We ran r²SCAN on Y3Mg3PtGe2 (space group P-62m) and found that its unscreened plasma energy of free electrons is 2.37 eV, its least unscreened plasma energy over polarisations is 1.75 eV, its lowest plasmon is 14.24 eV, its sunlight absorbed by an opaque piece is 50 %, its daylight through a 10 nm film is 29 % and its width of hyperbolic range is 0.00 eV.
We ran r²SCAN on Sc3GaTe2 (space group C2/m) and found that its unscreened plasma energy of free electrons is 2.03 eV, its least unscreened plasma energy over polarisations is 1.89 eV, its lowest plasmon is 15.98 eV, its sunlight absorbed by an opaque piece is 56 %, its daylight through a 10 nm film is 38 % and its width of hyperbolic range is 0.00 eV.
When Sc2Ni2Ge (space group C2/c) is calculated with r²SCAN, the unscreened plasma energy of free electrons is 2.76 eV, the least unscreened plasma energy over polarisations is 2.30 eV, the lowest plasmon is 14.93 eV, the plasmonic quality −ε1/ε2 at 633 nm is 0.06, the sunlight absorbed by an opaque piece is 43 % and the daylight through a 10 nm film is 28 %.
We ran r²SCAN on Hf2Mo2C3 (space group C2/m) and found that its unscreened plasma energy of free electrons is 4.24 eV, its least unscreened plasma energy over polarisations is 3.27 eV, its lowest plasmon is 22.72 eV, its sunlight absorbed by an opaque piece is 48 %, its daylight through a 10 nm film is 22 % and its width of hyperbolic range is 0.00 eV.
When La2Ga2Ge (space group C2/m) is calculated with r²SCAN, the unscreened plasma energy of free electrons is 2.55 eV, the least unscreened plasma energy over polarisations is 2.39 eV, the lowest plasmon is 12.85 eV, the sunlight absorbed by an opaque piece is 48 %, the daylight through a 10 nm film is 27 % and the width of hyperbolic range is 0.00 eV.
When ZrAgInGa (space group Pmmm) is calculated with r²SCAN, the unscreened plasma energy of free electrons is 4.82 eV, the least unscreened plasma energy over polarisations is 3.98 eV, the lowest plasmon is 13.33 eV, the sunlight absorbed by an opaque piece is 45 %, the daylight through a 10 nm film is 19 % and the width of hyperbolic range is 0.00 eV.